First-principles data

AlPt5Fe4 (P4/mmm, no. 123) was studied in r²SCAN+SOC, where its spin contribution to the magnetization equals 1.20 T.
CuFe8Nb3 (R3m, no. 160) was studied in r²SCAN+SOC, where its spin contribution to the magnetization equals 1.15 T.
CoFe2MnP2 (Pmc2_1, no. 26) was studied in r²SCAN+SOC, where its spin contribution to the magnetization equals 1.07 T.
Zn2RhNi6 (C2/m, no. 12) was studied in r²SCAN+SOC, where its spin contribution to the magnetization equals 0.41 T.
Within r²SCAN+SOC, Ca3Ni6Pd2Pt (R-3m) is found to have a spin contribution to the magnetization of 0.18 T.
GaCo2CrC (P4/mmm, no. 123) was studied in r²SCAN+SOC, where its spin contribution to the magnetization equals 0.79 T.
In2CrTi3C2 (P3m1, no. 156) was studied in r²SCAN+SOC, where its spin contribution to the magnetization equals 0.19 T.
Within r²SCAN+SOC, Ir5Cr3 (Amm2, no. 38) is found to have a spin contribution to the magnetization of 0.12 T.
Within r²SCAN+SOC, Pd6CoV2 (Fmmm, no. 69) is found to have a spin contribution to the magnetization of 0.13 T.
Ti3Co4Ga (R-3m) was studied in r²SCAN+SOC, where its spin contribution to the magnetization equals 0.34 T.
Within r²SCAN+SOC, Al5CrZr (P4/mmm, no. 123) is found to have a spin contribution to the magnetization of 0.25 T.
Within r²SCAN+SOC, CrSi (P2_13, no. 198) is found to have a spin contribution to the magnetization of 0.28 T.
GaIr2Ni8 (C2/m, no. 12) was studied in r²SCAN+SOC, where its spin contribution to the magnetization equals 0.50 T.
PtCoMg4La2 (Amm2, no. 38) was studied in r²SCAN+SOC, where its spin contribution to the magnetization equals 0.08 T.
PdCo2 (P-3m1, no. 164) was studied in r²SCAN+SOC, where its spin contribution to the magnetization equals 1.28 T.
CuNi5Fe2 (I4/mmm, no. 139) was studied in r²SCAN+SOC, where its spin contribution to the magnetization equals 1.28 T.
Within r²SCAN+SOC, CuPt2Ni2 (Immm, no. 71) is found to have a spin contribution to the magnetization of 0.40 T.
Within r²SCAN+SOC, PtCoFe (Imm2, no. 44) is found to have a spin contribution to the magnetization of 1.61 T.
Within r²SCAN+SOC, GaFe2Zr2 (P4/mbm, no. 127) is found to have a spin contribution to the magnetization of 0.44 T.